Crystal; Symmetry; Method; Calculated smallest direct band-gap energy Eg,dir [eV]
tetragonal Ge3Se4Br4; P-42m; HSE06; 2.34